DFT results

Crystal	Space group	Method	Result
LaHfAuAs3	P21/m	r²SCAN	La 5d contribution to N(EF) in states per eV per La atom 0.24; La 4f contribution to N(EF) in states per eV per La atom 0.072; Hf 5d contribution to N(EF) in states per eV per Hf atom 0.24; Au 5d contribution to N(EF) in states per eV per Au atom 0.15; As 4s contribution to N(EF) in states per eV per As atom 0.007; As 4p contribution to N(EF) in states per eV per As atom 0.38
tetragonal PtRh2Fe	P4/mmm	r²SCAN	Fe 3d contribution to N(EF) in states per eV per Fe atom 0.25; Rh 4d contribution to N(EF) in states per eV per Rh atom 0.69; Pt 5d contribution to N(EF) in states per eV per Pt atom 0.39
monoclinic Ba5Sb	C2/m	r²SCAN	Ba 5d contribution to N(EF) in states per eV per Ba atom 0.81; Sb 5s contribution to N(EF) in states per eV per Sb atom 0.016; Sb 5p contribution to N(EF) in states per eV per Sb atom 0.18
orthorhombic Cr6SrGe6	Amm2	r²SCAN	Sr 4d contribution to N(EF) in states per eV per Sr atom 0.16; Cr 3d contribution to N(EF) in states per eV per Cr atom 0.41; Ge 4s contribution to N(EF) in states per eV per Ge atom 0.025; Ge 4p contribution to N(EF) in states per eV per Ge atom 0.18
orthorhombic Ru4MnNb3	Pmmm	r²SCAN	Nb 4d contribution to N(EF) in states per eV per Nb atom 0.56; Mn 3d contribution to N(EF) in states per eV per Mn atom 0.17; Ru 4d contribution to N(EF) in states per eV per Ru atom 0.40
orthorhombic Au2Y3La	Pmc21	r²SCAN	La 5d contribution to N(EF) in states per eV per La atom 1.16; La 4f contribution to N(EF) in states per eV per La atom 0.13; Y 4d contribution to N(EF) in states per eV per Y atom 0.96; Au 5d contribution to N(EF) in states per eV per Au atom 0.080
CeYbPo3	Cmcm	r2SCAN+rVV10	Ce 5d contribution to N(EF) in states per eV per Ce atom 0.096; Ce 4f contribution to N(EF) in states per eV per Ce atom 1.92; Yb 5d contribution to N(EF) in states per eV per Yb atom 0.11; Yb 4f contribution to N(EF) in states per eV per Yb atom 2.70; Po 6p contribution to N(EF) in states per eV per Po atom 0.35
cubic FeCaSrBaO6	F-43m	r2SCAN+U	Ba 5d contribution to N(EF) in states per eV per Ba atom 0.043; Sr 4d contribution to N(EF) in states per eV per Sr atom 0.050; Ca 3d contribution to N(EF) in states per eV per Ca atom 0.014; Fe 3d contribution to N(EF) in states per eV per Fe atom 0.012; O 2p contribution to N(EF) in states per eV per O atom 0.61
orthorhombic Zn5PtZr6	Immm	r²SCAN	Zr 4d contribution to N(EF) in states per eV per Zr atom 0.95; Pt 5d contribution to N(EF) in states per eV per Pt atom 0.93; Zn 3d contribution to N(EF) in states per eV per Zn atom 0.010
orthorhombic Cu4MnDyP3	Pnma	r²SCAN	Dy 5d contribution to N(EF) in states per eV per Dy atom 0.089; Mn 3d contribution to N(EF) in states per eV per Mn atom 0.062; Cu 3d contribution to N(EF) in states per eV per Cu atom 0.019; P 3p contribution to N(EF) in states per eV per P atom 0.051
rhombohedral AlPt4Sc2La	R-3m	r²SCAN	La 5d contribution to N(EF) in states per eV per La atom 1.15; La 4f contribution to N(EF) in states per eV per La atom 0.098; Sc 3d contribution to N(EF) in states per eV per Sc atom 0.98; Pt 5d contribution to N(EF) in states per eV per Pt atom 0.16; Al 3p contribution to N(EF) in states per eV per Al atom 0.76
tetragonal RuMo4V5	P4/mmm	r²SCAN	V 3d contribution to N(EF) in states per eV per V atom 0.50; Mo 4d contribution to N(EF) in states per eV per Mo atom 0.43; Ru 4d contribution to N(EF) in states per eV per Ru atom 0.32
orthorhombic BiCo5Sc12	Immm	r²SCAN	Sc 3d contribution to N(EF) in states per eV per Sc atom 0.57; Co 3d contribution to N(EF) in states per eV per Co atom 0.36; Bi 6s contribution to N(EF) in states per eV per Bi atom 0.007; Bi 6p contribution to N(EF) in states per eV per Bi atom 0.090
AuSn3Se4	I4/mmm	r2SCAN+rVV10	Au 5d contribution to N(EF) in states per eV per Au atom 0.31; Sn 5s contribution to N(EF) in states per eV per Sn atom 0.14; Sn 5p contribution to N(EF) in states per eV per Sn atom 0.13; Se 4p contribution to N(EF) in states per eV per Se atom 0.31
trigonal CrMg2SrH8	P-3m1	r²SCAN	Sr 4d contribution to N(EF) in states per eV per Sr atom 0.075; Cr 3d contribution to N(EF) in states per eV per Cr atom 1.27; H 1s contribution to N(EF) in states per eV per H atom 0.013